crystal, symmetry, theory, result
ZrSSe, P63mc, r2SCAN+D3(BJ), conventional cell volume 146.4 Å³; number of atoms in the cell 6
Al2Zr9Sc, P4/mmm, DFT-r2SCAN, unit cell volume 262.1 Å³; number of formula units Z 1
AlCu4La, Cmmm, DFT-r2SCAN, unit cell volume (12 atoms) 194.6 Å³
CdCl2-type NiCl2, -, r2SCAN+rVV10, "cell volume V (hexagonal axes, 9 atoms) 175.7 Å³; volume per atom 19.52 Å³"
CoNbGe, Pnma, DFT-r2SCAN, cell volume (Z = 4) 167.0 Å³
Rb2BeSiO4, P63mc, DFT-r2SCAN, unit cell volume 225.9 Å³; number of formula units Z 2; volume per atom 14.12 Å³
MoCrW2O12, Imm2, PET-OMat-S (machine-learned potential), unit cell volume 449.4 Å³; number of formula units Z 2; volume per atom 14.04 Å³
Zr2PbBaO6, I4mm, DFT-PBEsol, volume of the unit cell (20 atoms) 290.2 Å³
InCsSiS4, P4/nbm, r2SCAN+rVV10, volume of the unit cell 425.5 Å³; number of formula units Z 2; volume per atom 30.39 Å³
SiF4, Fdd2, PBEsol+D3, conventional cell volume (40 atoms) 533.4 Å³; volume per atom 13.34 Å³
Ir3GdB3Si, P6_3/m, PBE+U, unit cell volume (Z = 2) 207.5 Å³
LaH2Br, R-3m, PBEsol+D3(BJ), "volume of the conventional unit cell (hexagonal axes, Z = 6) 413.3 Å³; volume per atom 17.22 Å³"
LaAgSn, P63mc, DFT-r2SCAN, conventional cell volume (Z = 2) 160.8 Å³
HgS, P6_3mc, CHGNet 0.3.0 (machine-learned potential), cell volume (16 atoms) 432.0 Å³
BaLa3MgAlO8, Pmc21, DFT-HSE06, conventional cell volume (28 atoms) 380.8 Å³
Hg4MgSe2S2Te, C2, DFT-r2SCAN, cell volume V 1139 Å³; number of formula units Z 4; volume per atom 28.48 Å³
Cd7S6Se, R3m, BEEF-vdW, "cell volume V (hexagonal axes, Z = 3) 1141 Å³"
Ca2HgO2I2, C2/m, DFT (LDA), conventional cell volume 310.3 Å³; number of formula units Z 2
Ru3Ir, Pm-3m, DFT-PBEsol, unit cell volume (4 atoms) 54.11 Å³
MoLiB4, P6/mmm, DFT-r2SCAN, volume of the unit cell (Z = 1) 53.34 Å³
In3AsP2, Cmc2_1, GFN1-xTB (tight binding), unit cell volume 648.9 Å³; number of atoms in the cell 24
MoVTi2C4, R3m, DFT-r2SCAN, "conventional cell volume (hexagonal axes, 24 atoms) 236.5 Å³; volume per atom 9.854 Å³"
AlCdSbS, R3m, DFT-r2SCAN, unit cell volume (hexagonal axes) 328.1 Å³; number of atoms in the cell 12
PtPd2Y3Li3Si3, Cc, DFT-PBEsol, conventional cell volume (48 atoms) 778.7 Å³
Zn3Co2Fe12O24, Imm2, r2SCAN+U, volume of the conventional unit cell (82 atoms) 901.2 Å³
long-period superstructure epsilon-SnCu3, -, "PET-MAD (a learned potential that was trained on r2SCAN), at its own relaxed structure and not DFT's", unit cell volume 1122 Å³; number of atoms in the cell 80
AlBPSb, P3m1, rSCAN, volume of the unit cell 77.70 Å³; number of atoms in the cell 4; volume per atom 19.43 Å³
Al7Mg2, C2/m, DFT-r2SCAN, volume of the conventional unit cell (Z = 2) 308.0 Å³
Ga2Ti, I4_1/amd, DFT-r2SCAN, unit cell volume (24 atoms) 369.4 Å³; volume per atom 15.39 Å³
TiHfN2, P4/mmm, DFT-PBEsol, unit cell volume 41.79 Å³; number of formula units Z 1
Cu3K3P2, R-3m, PET-OMat-S+D3(BJ) (machine-learned potential), "unit cell volume (hexagonal axes, 24 atoms) 528.8 Å³; volume per atom 22.03 Å³"
Al3GaIn2Sb6, C222, DFT-PBEsol, cell volume V (Z = 2) 737.8 Å³